We ran PBEsol+DMFT on a 2D sheet of 1T'-molybdenum ditelluride (MoTe2) (1-layer slab) and found that its γ is 1.779 mJ/(mol K²).